Calculated properties

| crystal | symmetry | method | result |
|---|---|---|---|
| FeRh₂In | #123 | N12 | stiffness matrix element C12 187.8 GPa; stiffness matrix element C13 147.9 GPa; stiffness matrix element C33 252.9 GPa; stiffness matrix element C44 91.42 GPa; maximum site-projected spin moment 3.025 Bohr magnetons; polycrystalline Poisson's ratio ν (Hill average) 0.367 |
| Mg7Zn3 | P63mc | DFT-r2SCAN | ω_p 4.46 eV; v_F,rms 6.74 ×10⁵ m/s; product of electrical resistivity ρ and carrier mean free path λ 17.8 ×10⁻¹⁶ Ω m²; smallest principal plasma frequency 4.31 eV; plasma frequency along the direction where it is highest 4.75 eV; resistivity scaling figure of merit ρλ for the best axis 15.7 ×10⁻¹⁶ Ω m² |